Computed values

- wolframite-type InVO$_4$, Cu substituting for In, substituted fraction x = 1/4: r²SCAN+rVV10 substitution energy E$_{sub}$ 4.0 eV
- tetragonal Mg$_3$TaIr$_4$ in No. 123: DFT-r2SCAN intraband plasma frequency 5.19 eV, root-mean-square Fermi velocity 8.31 ×10⁵ m/s, ρλ 16.0 ×10⁻¹⁶ Ω m², smallest principal plasma frequency 4.83 eV, maximum plasma energy ħω_p 5.84 eV, resistivity–mean free path product along the best axis 12.5 ×10⁻¹⁶ Ω m²
- NaBa4SiS4 in I-4, neutral S vacancy, S-rich: DFT-r2SCAN E$_{form}$ 4.9 eV
- monoclinic Ba$_3$Zr$_2$VO$_9$ in No. 12: r²SCAN+U distance to the convex hull 28 meV atom⁻¹, ρ 6.25 g/cc
- hexagonal SnCN$_2$ in No. 194: DFT-r2SCAN shear modulus 17.6 GPa, E-modulus 48.4 GPa, Poisson ratio 0.37, ρ 4.01 g/cc, bulk modulus 59.2 GPa, universal anisotropic index 0.37
- Cs2Al2O(AsO4)2 in P-1, holes: HSE06 with spin–orbit coupling (remark: The holes are so heavy that they may hop rather than move in bands, which the calculation assumes) peak τ-scaled power factor σS²/τ at 300 K 6.1 ×10¹⁰ W/(m K² s), peak τ-scaled power factor σS²/τ at 600 K 7.0 ×10¹⁰ W/(m K² s), peak τ-scaled power factor σS²/τ at 900 K 7.1 ×10¹⁰ W/(m K² s)
- hexagonal Mg$_3$Pd$_2$AuIn$_3$ in No. 189: DFT-r2SCAN calculated band-gap energy 0.0 eV
- orthorhombic CaGa$_2$S$_4$ in No. 70: DFT-r2SCAN bulk modulus B 47 GPa